Calculated properties

| Crystal | Functional | Remark | Spacing [Å] |
|---|---|---|---|
| Ga(010) on layered boron nitride-type BN(0001) | r²SCAN+rVV10 | - | 3.72 |
| Ir(111) on BaO-ended BaSnO3(001) (cubic perovskite structure) | r²SCAN+rVV10 | the interface didn't stay intact | 2.39 |
| In(101) on KMgF3(110) | r²SCAN+rVV10 | - | 2.54 |
| Ir(001) on BaO-ended BaZrO3(001) (cubic perovskite structure) | r²SCAN+rVV10 | - | 2.34 |
| Ca(001) on rock salt-type TaN(001) | r²SCAN+rVV10 | - | 2.28 |
| Ni(001) on LiF(110) (rock salt structure) | r²SCAN+rVV10 | - | 2.19 |
| Rh(001) on CaO(001) | r²SCAN+rVV10 | - | 2.46 |
| Ni(001) on YPO4(100) | r²SCAN+rVV10 | - | 1.94 |
| Rh(001) on LiF(110) | r²SCAN+rVV10 | - | 2.36 |
| Cu3Au(111) on Na2O(111) | r²SCAN+rVV10 | - | 2.87 |
| Ti(0001) on YF3(010) (β-YF3 structure) | r²SCAN+rVV10 | - | 1.66 |
| Al3Sc(111) on BeO(10−10) | r²SCAN+rVV10 | - | 2.40 |
| RuAl(110) on CaF2(111) (fluorite structure) | r²SCAN+rVV10 | - | 2.13 |
| Au(001) on MgSiN2(100) (β-NaFeO2 structure) | r²SCAN+rVV10 | - | 2.17 |
| Cr(110) on ZrO2(001) (baddeleyite structure) | r²SCAN+rVV10 | - | 1.48 |
| Ce(111) on LiYF4(112) | r²SCAN+rVV10 | - | 2.03 |